- trigonal Ga2 Ge2 S5 (space group P-3m1, no. 164): rev-vdW-DF2 volume of the conventional unit cell (9 atoms) 173.9 Å³, volume per atom 19.32 Å³
- sulvanite-type Cu3TaSe4 (space group P-43m, no. 215): DFT-r2SCAN volume of the conventional unit cell 181.6 Å³, number of atoms in the cell 8